Simulation summary

* CuTaNbTe4 (Pm): DFT-r2SCAN elastic stiffness C44 36.7 GPa, elastic stiffness C55 23.8 GPa, elastic stiffness C66 39.5 GPa, elastic stiffness C15 3.0 GPa, elastic stiffness C25 -3.7 GPa, elastic stiffness C35 -6.1 GPa
* intermetallic AuCd3 (Pm-3m): DFT-r2SCAN modulus of rigidity 8 GPa, modulus of elasticity in tension 23 GPa
* KCa12Si4O18(SO4)2F (R-3m): DFT-r2SCAN elastic stiffness C11 181 GPa, elastic stiffness C12 75.0 GPa, elastic stiffness C13 50.6 GPa, elastic stiffness C33 135 GPa, elastic stiffness C44 44.7 GPa, elastic stiffness C14 -4.6 GPa
* MgSiO3 (magnesium metasilicate) (Pbca), N incorporated on the O sublattice, crystallographic site 8c, frac. coords. [0.17, 0.2, 0.72]: r2SCAN with HSE06 band edges (remark: further charges may be stable) FWHM at 300 K of the luminescence from electron capture by a centre of charge 0 0.86 eV
* WZrS2Se2 (P3m1): optB88-vdW lowest optical phonon frequency at Γ (imaginary shown as negative) 21.67 1/cm
* intermetallic Zr2V3Ir (P63/mmc), neutral vanadium-on-Ir antisite, supercell of 36 atoms: r2SCAN+D3(BJ) electronic density of states near the Fermi level (within about 0.4 eV) 1.052 states/eV per atom
* Cr3B7O13F (F-43c): r2SCAN+U E_hull 7 meV per atom, crystal density 3.46 g/cm3
* intermetallic Zr8In (I4/mmm), same cell size and shape as Ti8In: DFT-r2SCAN (remark: without LO-TO splitting) highest-frequency Γ mode without LO–TO splitting 253 1/cm
* ordered W0.5Mo0.5Se2 (R3m): rVV10 lowest optical phonon frequency at Γ (imaginary shown as negative) 22.30 1/cm
* MgBr2 (R-3m): r2SCAN+D3(BJ) lowest optical phonon frequency at Γ (imaginary shown as negative) 95.45 1/cm
* Pm-3m ZrIr3(100) on Fd-3m Si(100): r2SCAN+rVV10 with HSE06 band edges (remark: this method failed a lab check: a barrier's change between two metals on one substrate) φBn 0.53 eV, φBp 0.59 eV
* Ti3Co2IrAl6 (Cmmm): DFT-HSE06 electronic density of states near the Fermi level (within about 0.4 eV) 0.426 states/eV per atom, shear modulus (VRH average) 100.9 GPa, Hill Young's modulus EH 248.3 GPa, maximum phonon frequency at Γ (simulation cell) 388.9 1/cm, formation energy referenced to the P4/mmm phases of TiCoAl2 and TiIrAl2 -2.890 meV per atom, νH 0.230
* intermetallic Y3Pd4Sn (Pm): DFT-r2SCAN main component Vzz of the EFG tensor at Sn -2.22 ×10²¹ V/m², ηQ(Sn) 0.83
* Mg7InSn2 (I4/mmm): DFT-r2SCAN K0 45 GPa
* ScHBr2 (P63/mmc): DFT-r2SCAN total magnetic moment per atom 0.0 μB per atom
* intermetallic BaIrSn2 (Cmcm): DFT-r2SCAN average Ba Bader charge 1.24 e, average Ir Bader charge -1.41 e, average Sn Bader charge 0.09 e